Crystal & Space group & Functional & Result \\
\hline
Al5 Hf1 Rh6 & #65 & DFT-r2SCAN & shear modulus G 78.2 GPa; Young's modulus (Y) 209 GPa; Poisson's ratio 0.33; crystallographic density D_x 9.23 g/cm³; bulk modulus (K) 208 GPa; universal elastic anisotropy index 2.1 \\
Ga3 Rh4 V1 & #123 & DFT-r2SCAN & shear modulus G 77.4 GPa; Young's modulus (Y) 207 GPa; Poisson's ratio 0.34; crystallographic density D_x 10.2 g/cm³; bulk modulus (K) 210 GPa; universal elastic anisotropy index 0.64 \\
Mn3 Nb2 Sn1 & #194 & DFT-PBEsol & shear modulus G 85 GPa; Young's modulus (Y) 221 GPa \\
Ba3 O5 V1 & #140 & r2SCAN+U & shear modulus G 35.2 GPa; Young's modulus (Y) 91.7 GPa; Poisson's ratio 0.30; crystallographic density D_x 5.74 g/cm³; bulk modulus (K) 76.3 GPa; universal elastic anisotropy index 0.61 \\